Simulation summary

EuHfS3 [Pnma], (001) surface, 12.9 Å film by GGA-PBEsol -> surface electron affinity (EA) 4.16 eV
La$_3$CmO$_4$Cl$_4$ [Pmm2, #25] by r²SCAN -> electron effective mass for density of states calculations 0.92 m0, effective density of states in the conduction band at 300 K 2.2e+19 cm^-3, energy of the next same-spin conduction band above the lowest conduction band 0.25 eV, effective mass of a hole (m*$_h$) 20 m0, hole DOS mass m$_{dh}$ 19 m0, 300 K effective density of valence-band states N$_V$ 2.1e+21 cm^-3
Rb$_2$AsCl$_5$ [I4mm, #107] by TPSS -> atomic volume 34.2 Å³ per atom
Ga$_4$ZrY [I-4m2, #119], (001) slab by RPBE -> RPBE-calculated nitrogen adsorption energy ΔE_N* -0.94 eV
OsMo$_2$Ta$_3$ [P-3m1, #164] by r²SCAN -> magnetization M 0.00 μ_B/atom
cubic MgS (100) on an orthorhombic YAlO$_3$ (001) substrate by r2SCAN+rVV10 -> separation work 1.13 J m-2, shortest interfacial contact distance 2.02 Å, interface dipole 0.0746 eV
rubidium trisulfide [Cmc2$_1$, #36], (010) slab, Rb-terminated, with Rb and 2 S beneath, from the bulk band edges by HSE -> surface ionization potential (IP) 3.50 eV
PbVO$_2$ [R-3m, #166] by MACE-MPA-0 (machine-learned potential) -> lowest zone-centre optic mode frequency (negative when imaginary) -29.89 1/cm